r2SCAN run on La2Pd4AgZn3 (P-4m2) finished: first-neighbor distance r(Pd–Zn) = 2.50 Å, first-neighbor distance r(Pd–Ag) = 2.70 Å, first-neighbor distance r(La–Pd) = 3.17 Å
r2SCAN run on rhombohedral Sc₂BiCaO₆ (R3, No. 146) finished: first-neighbor distance r(Sc–O) = 2.06 Å, first-neighbor distance r(Bi–O) = 2.26 Å, first-neighbor distance r(Ca–O) = 2.32 Å
r2SCAN+rVV10 run on rhombohedral PmCl₂F (R3m, No. 160) finished: first-neighbor distance r(Pm–F) = 2.32 Å, first-neighbor distance r(Pm–Cl) = 2.92 Å
r2SCAN+U run on trigonal MoWScO₆ (P3̄1c, No. 163) finished: first-neighbor distance r(W–O) = 1.92 Å, first-neighbor distance r(Sc–O) = 2.10 Å, first-neighbor distance r(Mo–O) = 2.15 Å
r2SCAN run on tetragonal IrNb₂Si₂ (P4/mbm, No. 127) finished: distance between nearest silicon atoms = 2.33 Å, first-neighbor distance r(Ir–Si) = 2.38 Å, first-neighbor distance r(Nb–Si) = 2.66 Å
r2SCAN run on tetragonal Al₅CoTa (P4/mmm, No. 123) finished: first-neighbor distance r(Co–Al) = 2.40 Å, distance between nearest aluminum atoms = 2.60 Å, first-neighbor distance r(Ta–Al) = 2.81 Å
r2SCAN run on Ti4AuAlC2 (P-6m2) finished: first-neighbor distance r(Ti–C) = 2.11 Å, first-neighbor distance r(Ti–Au) = 2.86 Å, first-neighbor distance r(Ti–Al) = 2.88 Å
r2SCAN+U run on tetragonal VFeMg₃₀O₃₂ (P4/mmm, No. 123) finished: first-neighbor distance r(Mg–O) = 2.06 Å, first-neighbor distance r(Fe–O) = 2.11 Å, first-neighbor distance r(V–O) = 2.14 Å